First-principles data

Ni<sub>3</sub>ScO<sub>3</sub>N [Pm-3m]
functional: r2SCAN meta-GGA
volume of the unit cell: 76.16 Å³
number of formula units Z: 1

Hg<sub>2</sub>Zn<sub>4</sub>SeTe<sub>5</sub> [P3m1]
functional: MACE-MPA-0 (machine-learned potential)
unit cell volume (12 atoms): 373.4 Å³

AuBiTe [C2/c]
functional: r2SCAN meta-GGA
unit-cell volume (Z = 8): 708.1 Å³

Mo2IrRh [I4/mmm]
functional: HSE06 hybrid DFT
conventional cell volume (Z = 2): 115.0 Å³
volume per atom: 14.37 Å³

TlCdInI<sub>6</sub> [P312]
functional: optB88-vdW
volume of the conventional unit cell: 377.5 Å³
number of atoms in the cell: 9

body-centered cubic vanadium metal
functional: DFT (PBEsol)
conventional cell volume: 26.14 Å³
number of atoms in the cell: 2

TiTa<sub>2</sub>Nb<sub>3</sub> [P4/mmm]
functional: r2SCAN meta-GGA
volume of the conventional unit cell (Z = 1): 107.1 Å³

Ti<sub>2</sub>WFe<sub>5</sub>B<sub>2</sub> [P4/mbm]
functional: r2SCAN meta-GGA
unit cell volume: 214.4 Å³
number of atoms in the cell: 20
volume per atom: 10.72 Å³

Gd<sub>3</sub>WO<sub>6</sub>(BO<sub>3</sub>) [P6<sub>3</sub>]
functional: r2SCAN meta-GGA
unit-cell volume (28 atoms): 343.0 Å³
volume per atom: 12.25 Å³

Cu<sub>2</sub>InGaO<sub>4</sub> [P2/m]
functional: DFT (PBE)
volume of the conventional unit cell: 103.9 Å³
number of atoms in the cell: 8
volume per atom: 12.98 Å³

GdAuAgIn<sub>4</sub> [Pnma]
functional: PBE+U
unit cell volume (Z = 4): 664.7 Å³
volume per atom: 23.74 Å³

LiTlTmCl<sub>5</sub> [C2/c]
functional: r²SCAN+rVV10
volume of the unit cell: 883.8 Å³
number of atoms in the cell: 32
volume per atom: 27.62 Å³

PbAsF<sub>5</sub> [P1]
functional: r2SCAN meta-GGA
cell volume (Z = 1): 104.6 Å³

BaBe<sub>3</sub>O<sub>4</sub> [P-62c]
functional: r²SCAN+rVV10
conventional cell volume: 171.5 Å³
number of formula units Z: 2

Cs<sub>2</sub>InBiF<sub>6</sub> [Fm-3m]
functional: DFT-LDA
volume of the unit cell: 837.6 Å³
number of formula units Z: 4

Sc3Al2N5 [Immm]
functional: r2SCAN meta-GGA
unit-cell volume (20 atoms): 204.6 Å³

TlInF<sub>6</sub> [R-3]
functional: HISS
volume of the conventional unit cell (hexagonal axes, Z = 3): 410.2 Å³

Hg<sub>2</sub>TeS [P-4m2]
functional: DFT (PBE)
unit-cell volume (4 atoms): 126.7 Å³
volume per atom: 31.68 Å³

fcc lanthanum metal [Fm-3m]
functional: DFT (PBEsol)
unit-cell volume: 133.5 Å³
number of atoms in the cell: 4

WRh<sub>2</sub>Cu [I4/mmm]
functional: DFT (PBEsol)
cell volume V (8 atoms): 107.7 Å³

TaNbP<sub>4</sub> [P-1]
functional: MACE-MPA-0 (machine-learned potential)
unit cell volume: 191.3 Å³
number of atoms in the cell: 12

Ba<sub>2</sub>Ca<sub>2</sub>Au<sub>4</sub>As<sub>3</sub>P [Cm]
functional: DFT (PBEsol)
cell volume: 565.4 Å³
number of formula units Z: 2

Zr<sub>2</sub>ZnN [P6<sub>3</sub>/mmc]
functional: r2SCAN meta-GGA
unit cell volume (8 atoms): 130.3 Å³
volume per atom: 16.29 Å³

K3Fe4Au3O6 [C2]
functional: r2SCAN meta-GGA
conventional cell volume (32 atoms): 549.8 Å³
volume per atom: 17.18 Å³

ditantalum pentoxide [Cmmm]
functional: DFT (PBE)
unit-cell volume (Z = 2): 197.4 Å³

Rb<sub>3</sub>Y<sub>18</sub>Sn<sub>4</sub>Se<sub>17</sub> [C2/m]
functional: r2SCAN meta-GGA
unit cell volume: 2279 Å³
number of formula units Z: 2

MoIrGe [Imma]
functional: DFT (PBEsol)
cell volume (Z = 4): 175.9 Å³

MoRu<sub>3</sub> [P6<sub>3</sub>/mmc]
functional: DFT (PBEsol)
volume of the unit cell (8 atoms): 110.2 Å³
volume per atom: 13.77 Å³

SnGeSi<sub>4</sub>N<sub>8</sub> [Pm]
functional: r2SCAN meta-GGA
volume of the conventional unit cell: 162.3 Å³
number of formula units Z: 1

Nb<sub>2</sub>Mn<sub>4</sub>FeB<sub>2</sub> [Pmmn]
functional: r2SCAN meta-GGA
volume of the unit cell (Z = 2): 231.1 Å³
volume per atom: 12.84 Å³

vanadium(II) iodide [Fd-3m]
functional: r²SCAN+rVV10
unit-cell volume: 1531 Å³
number of formula units Z: 16
volume per atom: 31.89 Å³

Y2Pt2In [P4/mbm]
functional: r2SCAN meta-GGA
unit-cell volume (Z = 2): 219.9 Å³
volume per atom: 21.99 Å³